Simulation summary

1. hexagonal lanthanum oxide in P3̄m1, diffusion of interstitial silicon, charge state +4: r²SCAN (remark: The lowest form's or the saddle's largest moves, in the smaller cell and then in HSE06, add up to over 0.8 Å, so HSE06's value is less sure) migration barrier within the (0 0 1) plane 2.35 eV, Em (3D, upper bound) 3.14 eV
2. Al2O3, C migration by the vacancy mechanism, θ-phase, on O's site, paired with a vacancy of O, charge -2: RPA+ on HSE06's orbitals (remark: At the highest saddle the closed shell isn't the lowest electronic state; The program warned of gap_may_close; this method missed its lab check) E_mig for diffusion along [0 1 0] 4.05 eV